DFT results

Compound  Symmetry  System  Functional  Remark  Specific surface energy [J m-2]
Fe2Co3Ga(10-10) slab  P-3m1  10.3-Å-thick slab  DFT (LDA)  doubtful: it includes the strain energy of another functional's geometry  3.2
Ni2GeP(011) slab  Pbcm  NM calculation  DFT (r2SCAN)  -  1.3
VW3CN3(11-20) slab  P3m1  4.3-Å-thick slab  DFT (PBEsol)  -  3.0
ordered PtGe0.75Si0.25Te(11-20) slab  R3  -  r²SCAN+rVV10  may be polar  1.3
AgAu5Ga  P4/mmm  (113) surface  DFT (r2SCAN)  -  0.9
zirconium digermanide (ZrGe2)  Cmcm  (001) slab, terminated by ZrGe2 over ZrGe2  DFT (r2SCAN)  -  1.2
cadmium telluride (CdTe)  Pmmn  (100) slab, 11.5-Å-thick slab  PBEsol+D3  doubtful: it includes the strain energy of another functional's geometry  0.4
HfNiZn5  P4/mmm  (112) surface, ending in 2 Zn over HfNiZn  DFT (r2SCAN)  -  1.5
alpha-TiAu(100) slab  -  5.0-Å-thick slab  MS-B86bl  doubtful: it includes the strain energy of another functional's geometry  2.0
Y2Pd2In  P4/mbm  (100) surface, ending in half a plane of In over Pd  DFT (r2SCAN)  -  1.3
C15 NbCo2  Fd-3m  (331) surface  DFT (r2SCAN)  -  2.8
ScNi3Cu2  P63mc  (11-22) surface, no spin  DFT (r2SCAN)  -  2.0
Zr2Ru5Si3(11-20) slab  R-3m  -  DFT (r2SCAN)  -  2.1
InAl2N3(130) slab  Cmc21  -  DFT (r2SCAN)  -  1.9
Pt5Cu7(010) slab  C2/m  4.0-Å-thick slab  PET-OMat-S (machine-learned potential)  -  1.7
chromium(II) orthosilicate (Cr2SiO4)  Fddd  (111) slab  DFT (r2SCAN)  -  0.8
NbCu3Po4  P-43m  (100) surface  r²SCAN+rVV10  -  0.5
Cs2PdTe2(100) slab  Immm  6.1-Å-thick slab  HISS  doubtful: it includes the strain energy of another functional's geometry  0.4
potassium nickel phosphate (KNiPO4)  Pna21  (110) slab  r²SCAN+U  -  0.6
Gd4Al4O11(121) slab  Pm  -  DFT (r2SCAN)  -  1.5
Ba2AgSi  R3m  (11-20) surface, 4.6 Å film  DFT (PBEsol)  -  0.6
Ti5AlSb2(321) slab  I4/mcm  -  DFT (r2SCAN)  -  1.7
CsVSSe2(100) slab  P-1  10.9-Å-thick slab  r²SCAN+rVV10  doubtful: it includes the strain energy of another functional's geometry  0.3
YMn15Ni16(110) slab  Fm-3m  -  DFT (r2SCAN)  -  1.8
VMo8(110) slab  I4/mmm  13.2-Å-thick slab  TM  doubtful: it includes the strain energy of another functional's geometry  3.3
iron trigallide (FeGa3)  P42/mnm  (111) slab, NM calculation  DFT (r2SCAN)  may be polar  1.4
defect chalcopyrite CdGa2S4  I-4  (103) surface  DFT (r2SCAN)  -  0.6
calcium indate (CaIn2O4)  P4122  (100) slab  DFT (r2SCAN)  -  1.2
Ba2As7I(110) slab  P213  -  DFT (r2SCAN)  -  0.2
yttrium orthovanadate (YVO4)  I41/amd  (100) slab, terminated by O over YVO2  DFT (r2SCAN)  -  0.6
zinc aluminum selenide (ZnAl2Se4)  I-42m  (101) slab, 9.7-Å-thick slab  DFT (r2SCAN)  -  0.6
TiNi6Ge(110) slab  Fm-3m  NM calculation  DFT (r2SCAN)  -  2.5